Computed values

## anatase titanium dioxide [I4_1/amd, tetragonal], Ag_i defect
r2SCAN with HSE06 band edges results
remark: further charges may be stable
0–0 transition energy for hole capture starting from charge state +1: 1.95 eV
lattice reorganization energy λ (h⁺ capture, initial q = +1): 0.90 eV
mean energy of the phonons coupled to hole capture by a centre of charge +1: 62 meV
S (Huang–Rhys, lower bound) for h⁺ capture at q = +1: 14.6
classical barrier height Eb for nonradiative h⁺ capture at q = +1: 0.30 eV
emission peak energy for radiative hole capture in charge state +1: 1.05 eV

## tetragonal ZnTiN2 (zinc titanium nitride) [P-4m2, tetragonal], (001) surface
r²SCAN results
surface energy γ: 1.86 J/m^2

## Zr3Rh5 [Cmcm]
r²SCAN results
Re εr at 633 nm wavelength: 4.4
imaginary permittivity ε″ at 633 nm: 25

## tetragonal Cr2Rh3 [I4/mmm, tetragonal]
MACE-MPA-0 (machine-learned potential) results
G_Hill: 117.9 GPa
E_VRH: 295.1 GPa
elastic stiffness constant C11: 369.2 GPa
elastic stiffness constant C12: 62.82 GPa
elastic stiffness constant C13: 145.7 GPa
elastic stiffness constant C33: 336.3 GPa